At the WC level, Co2FeAl (Fm-3m) shows a total magnetic moment of 4.97 μB per formula unit.

According to DFT-PBEsol, Ti2FeCo9 (P4/mmm, tetragonal) (remark: another spin order may be lower) has a magnetic moment per formula unit of 11.39 μB.

At the PBE+D3(BJ) level, VSnSe4 (P2/m, monoclinic) shows a total magnetic moment per formula unit of 0.00 μB.

At the DFT-r2SCAN level, V2Ni3Si (P6_3/mmc, hexagonal) shows a magnetic moment per formula unit of 3.87 μB.

According to DFT-PBEsol, MnCo2Ge (Cmmm, orthorhombic) (remark: another spin order may be lower) has a net moment of 5.00 μB per formula unit.

At the DFT-r2SCAN level, FrRu2O8 (R-3m, rhombohedral) shows a net magnetic moment of 1.00 μB/formula unit.

At the DFT (LDA) level, K2NiF4-type Sr2CrO4 (remark: other calculations of this phase find no net moment) shows a net moment of 1.82 μB per formula unit.

According to DFT-r2SCAN, Mg5InGa (Ima2, orthorhombic) has a net magnetic moment of 0.00 μB/formula unit.

According to DFT-r2SCAN, β-Na3AlH6 (Fm-3m, cubic) has a magnetic moment of 0.00 μB/formula unit.

At the DFT-PBEsol level, FeCo3Ni12 (P4/mmm, tetragonal) (remark: another spin order may be lower) shows a net magnetic moment of 15.40 μB per formula unit.

At the DFT-r2SCAN level, Mo5Cr3 (Cmmm, orthorhombic) shows a magnetic moment of 0.79 μB/formula unit.

According to DFT-r2SCAN, Hf2GaSi (P2_1/m, monoclinic) has a magnetic moment of 0.00 μB/formula unit.

According to DFT-r2SCAN, BeB2C2 (P3m1, trigonal) has a net moment of 0.00 μB/formula unit.

According to r2SCAN+U, Mn7O6Br2 (P-4m2, tetragonal) (remark: the magnetic order is undecided) has a total spin moment of 5.00 μB/formula unit.

According to DFT-PBEsol, CoAu7 (I4/mmm, tetragonal) has a magnetic moment of 0.00 μB/formula unit.

According to OFR2, CoMn2TiO6 (R3, rhombohedral) has a total magnetic moment of 4.97 μB/formula unit.

At the r2SCAN+rVV10 level, TbCu3Te3 (R-3, rhombohedral) (remark: 4f moments left out) shows a magnetic moment per formula unit of 0.00 μB.

According to DFT-r2SCAN, KNb2O5 (Cmmm, orthorhombic) has a magnetic moment of 0.00 μB per formula unit.

At the r2SCAN+rVV10 level, Rb2PrTe2I (P-3m1, trigonal) (remark: 4f moments left out) shows a net moment of 0.00 μB/formula unit.

At the DFT-r2SCAN level, Mg2(CH2O2N)(BO3) (Ama2, orthorhombic) shows a net magnetic moment per formula unit of 0.00 μB.

According to DFT (LDA), CoCu5Al (I4mm, tetragonal) has a total magnetic moment of 0.00 μB/formula unit.

According to r2SCAN+rVV10, Si2TeS2 (Cc) has a total magnetic moment of 0.00 μB per formula unit.

At the DFT-r2SCAN level, Ir3Co2 (I4/mmm, tetragonal) (remark: another spin order may be lower) shows a magnetic moment of 4.51 μB per formula unit.

At the DFT-r2SCAN level, CeNi2Sb2 (P4/nmm, tetragonal) (remark: the magnetic order is undecided) shows a total spin moment of 0.00 μB per formula unit.

According to r2SCAN+rVV10, Ag4P2S7 (C2/c, monoclinic) has a magnetic moment per formula unit of 0.00 μB.

At the DFT-r2SCAN level, Sr2O(CN2) (R-3m, rhombohedral) shows a total spin moment of 0.00 μB/formula unit.

According to DFT-r2SCAN, monoclinic TiO has a net magnetic moment of 0.00 μB/formula unit.

According to DFT-r2SCAN, Y2AgAl3 (Cm, monoclinic) has a net magnetic moment of 0.54 μB per formula unit.

According to r2SCAN+rVV10, Sr2MoO5 (P2_1/c, monoclinic) has a total spin moment per formula unit of 0.00 μB.

At the DFT-PBEsol level, MgNi2O3 (P-3m1, trigonal) (remark: doubtful; other calculations of this phase find no net moment) shows a total spin moment of 0.76 μB/formula unit.

According to DFT-r2SCAN, IrGa2 (Fm-3m, cubic) has a net moment per formula unit of 0.00 μB.

According to r2SCAN+rVV10, CrTi2O7 (P-3, trigonal) has a total magnetic moment of 0.00 μB/formula unit.